Calculated properties

When YScO3 in R-3c is calculated with LDA, the volume of the conventional unit cell (hexagonal axes) is 355.0 Å³ and the number of atoms in the cell is 30.

We ran r2SCAN+rVV10 on Ta2V2C3 in R3m and found that its unit-cell volume (hexagonal axes, Z = 3) is 231.6 Å³ and its volume per atom is 11.03 Å³.

When K3PtFeO4 in Cmcm is calculated with PBE+U, the volume of the conventional unit cell (Z = 4) is 669.6 Å³.

We ran PBEsol on AuCuInY in F-43m and found that its unit cell volume is 305.0 Å³ and its number of formula units Z is 4.

We ran r2SCAN+rVV10 on Br$_6$CuLiTi in P1 and found that its unit cell volume (Z = 1) is 225.0 Å³.

When Ag$_2$AuBiCa$_4$ in R-3m is calculated with HSE06, the volume of the conventional unit cell (hexagonal axes) is 642.7 Å³ and the number of formula units Z is 3.

When In$_5$Sb$_3$SnTe in P1 is calculated with r2SCAN+rVV10, the volume of the conventional unit cell (10 atoms) is 351.5 Å³.

When ordered Mg$_{0.5}$Hg$_{0.5}$S in R3m is calculated with r2SCAN, the conventional cell volume (hexagonal axes) is 291.5 Å³ and the number of atoms in the cell is 12.

We ran PBEsol on B$_3$In$_2$P$_5$ in Imm2 and found that its conventional cell volume (Z = 2) is 320.7 Å³.

When AgBaSb in P-6m2 is calculated with r2SCAN, the volume of the unit cell (Z = 3) is 287.3 Å³ and the volume per atom is 31.92 Å³.

We ran PET-MAD-S 1.6 (machine-learned potential) on Pb4SnSe5 in C2/m and found that its cell volume is 583.8 Å³, its number of atoms in the cell is 20 and its volume per atom is 29.19 Å³.

When PbZn4S3Te2 in I4/mmm is calculated with r2SCAN, the volume of the unit cell (20 atoms) is 433.5 Å³.

We ran PBE on rock-salt CdS and found that its volume of the conventional unit cell (8 atoms) is 165.2 Å³.

When La$_2$MgO$_6$Sn in R-3 is calculated with SevenNet-l3i5 (machine-learned potential), the unit cell volume (hexagonal axes) is 397.5 Å³ and the number of formula units Z is 3.

When CdSb in R-3m is calculated with r2SCAN+D4, the cell volume (hexagonal axes) is 394.4 Å³, the number of atoms in the cell is 12 and the volume per atom is 32.87 Å³.

When As$_5$O$_{12}$Y$_3$ in R3 is calculated with HSE06, the conventional cell volume (hexagonal axes, 120 atoms) is 1771 Å³ and the volume per atom is 14.76 Å³.

When Ca$_2$Ge$_3$Th$_2$ in I2$_1$3 is calculated with r2SCAN, the unit cell volume (28 atoms) is 763.0 Å³.

When C$_{22}$H$_{10}$Cl$_4$N$_2$ in P-1 is calculated with r2SCAN+rVV10, the conventional cell volume is 448.2 Å³, the number of atoms in the cell is 38 and the volume per atom is 11.80 Å³.

When AlGaO$_4$Zn in R3m is calculated with PET-MAD-S 1.6 (machine-learned potential), the volume of the unit cell (hexagonal axes) is 216.0 Å³ and the number of atoms in the cell is 21.

We ran PBEsol on MgLaPt2Al2 in P-3m1 and found that its cell volume V (6 atoms) is 115.8 Å³.

When Ca$_3$CoO in Pm-3m is calculated with HSE06 (remark: doubtful), the volume of the conventional unit cell is 112.0 Å³ and the number of atoms in the cell is 5.

We ran r2SCAN on AsSiTi in P4/nmm and found that its volume of the conventional unit cell (Z = 2) is 94.26 Å³.

When Al$_5$Fe$_3$ in P4/mmm is calculated with LDA, the cell volume is 95.62 Å³ and the number of formula units Z is 1.

When CaO$_8$V$_3$ in C2/m is calculated with HSE06, the unit-cell volume (Z = 2) is 322.1 Å³.